Simulation summary

When Si on Al's site in Ba2AlNbO6 (Fm-3m) is calculated with DD-RSH-CAM (remark: further charges may be stable), the (+1/0) level relative to the valence band maximum is 4.42 eV and the (+1/0) level's depth below the conduction band minimum is 1.14 eV.
When a ZnMgSe (75% Zn)/ZnSTe (37.5% Te) heterostructure, coherently strained to (001)-oriented GaAs is calculated with HSE06+SOC, the conduction-band edge of ZnS0.625Te0.375 above that of Zn0.75Mg0.25Se is 0.122 eV, the valence-band edge of Zn0.75Mg0.25Se above that of ZnS0.625Te0.375 is -0.635 eV, the calculated E_g(Zn0.75Mg0.25Se) is 2.543 eV and the calculated E_g(ZnS0.625Te0.375) is 2.030 eV.
When O vacancy in Y2MoO3(SeO3)3 (P-1) (site 2i at 0.04 0.19 0.39) is calculated with DD-RSH-CAM (remark: further charges may be stable), the (+2/+1) level relative to the valence band maximum is 2.64 eV, the (+2/+1) level's depth below the conduction band minimum is 2.74 eV, the (+1/0) level relative to the valence band maximum is 2.97 eV and the (+1/0) level's depth below the conduction band minimum is 2.40 eV.
When Cu2HgSnSe2S2 (C2) is calculated with HSE06, the calculated band-gap energy is 0.51 eV.
When InZrSeS (R3m) is calculated with r²SCAN, the worst-axis ρ_0λ is 73.3 ×10⁻¹⁶ Ω m².
When Ba3BiSb (P2_1/c) is calculated with r2SCAN+rVV10, the avg. Bader charge (Ba) is 1.24 e, the avg. Bader charge (Bi) is -1.86 e and the avg. Bader charge (Sb) is -1.86 e.
We ran SevenNet-0 (machine-learned potential) on Hf4CO (I4_1md) (remark: without LO-TO splitting) and found that its ω_max(Γ) is 513 cm^-1.
When a neutral Ge vacancy in Ge3Si13 (P1) (site 1a at 0.0 0.5 0.25, Ge-rich) is calculated with r²SCAN (remark: ends as Si on Ge's site beside a vacancy of Si), the E_f (unrelaxed) is 4.15 eV and the ΔM_tot is 0.0 μB.